DFT-r2SCAN predicts that MgPt2 (#62) has a unit cell volume of 184.4 Å³ and a number of formula units Z of 4.
DFT-r2SCAN predicts that Th2Ti4H13 (#146) has a unit cell volume (hexagonal axes, Z = 3) of 490.8 Å³ and a volume per atom of 8.610 Å³.
DFT-r2SCAN gives SnPb5S2Se4 (#12) a unit cell volume (24 atoms) of 677.4 Å³.
SevenNet-0 (machine-learned potential) predicts that W2MoCrN4 (#164) has a unit cell volume of 79.39 Å³, a number of formula units Z of 1 and a volume per atom of 9.924 Å³.
r2SCAN+U predicts that NiPtGeO5 (#9) has a unit cell volume (Z = 4) of 329.6 Å³.
r2SCAN+U predicts that PbCo2SbO6 (R3) has a unit cell volume (hexagonal axes) of 412.2 Å³, a number of formula units Z of 3 and a volume per atom of 13.74 Å³.
DFT-PBEsol gives TiIrNi2Si8 (#65) a unit cell volume (Z = 2) of 341.0 Å³.
DFT-PBEsol predicts that wurtzite GaP (P63mc) has a unit cell volume of 80.56 Å³ and a number of formula units Z of 2.
DFT-PBEsol predicts that Hf3In4 (#127) has a unit cell volume (Z = 2) of 317.0 Å³.
DFT-PBE gives ordered In0.5Al0.5As0.5P0.5 (#31) a unit cell volume (8 atoms) of 198.0 Å³.
DFT-r2SCAN gives Pb2Sc4HfO12 (#1) a unit cell volume (Z = 1) of 231.0 Å³.
DFT-r2SCAN predicts that ordered K0.5Na0.5AuS (#38) has a unit cell volume of 307.2 Å³ and a number of atoms in the cell of 12.
r2SCAN+rVV10 predicts that Gd2GeI2 (#164) has a unit cell volume (Z = 1) of 166.8 Å³ and a volume per atom of 33.35 Å³.
DFT-PBEsol gives Mo3Ir (#223) a unit cell volume (Z = 2) of 120.3 Å³.
HSEsol predicts that Ga8BiAs7 (#216) has a unit cell volume of 1490 Å³, a number of formula units Z of 4 and a volume per atom of 23.28 Å³.
SCAN+rVV10 gives ScZrV2Bi2 (#107) a unit cell volume (12 atoms) of 242.6 Å³ and a volume per atom of 20.22 Å³.
DFT-HSE06 predicts that Cu3AsSe4 (#121) has a unit cell volume (Z = 2) of 346.4 Å³ and a volume per atom of 21.65 Å³.
DFT-PBEsol predicts that CsAgS (#187) has a unit cell volume of 84.61 Å³ and a number of atoms in the cell of 3.
r2SCAN+rVV10 gives Li2Al2GeTe6 (I-42d) a unit cell volume of 1372 Å³, a number of formula units Z of 4 and a volume per atom of 31.19 Å³.
DFT-r2SCAN predicts that Pb5SnSe6 (C2/m) has a unit cell volume (Z = 2) of 699.5 Å³ and a volume per atom of 29.15 Å³.
BLYP predicts that ZnAl2HfO6 (#146) has a unit cell volume (hexagonal axes) of 308.8 Å³ and a number of formula units Z of 3.
SevenNet-l3i5 (machine-learned potential) gives CoPtCu (#156) a unit cell volume (Z = 1) of 38.48 Å³.
r2SCAN+D3(BJ)-ATM predicts that Nb2IrCu (#25) has a unit cell volume of 61.26 Å³ and a number of formula units Z of 1.
DFT (LDA) gives MgAg2SnS4 (#82) a unit cell volume (Z = 2) of 358.8 Å³ and a volume per atom of 22.43 Å³.